Computed values

Q: What does r2SCAN+rVV10 give for tetragonal La4ZrP5 in I4, No. 79?
A: The principal EFG component Vzz at the La site is 4.38 ×10²¹ V/m², the quadrupole asymmetry parameter for lanthanum is 0.23, the modulus of the lanthanum nuclear quadrupole coupling e²Qq/h is 21.8 MHz, the highest nuclear quadrupole resonance frequency of lanthanum is 4.65 MHz, the principal EFG component Vzz at the Zr site is 8.26 ×10²¹ V/m² and the quadrupole asymmetry parameter for zirconium is 0.00.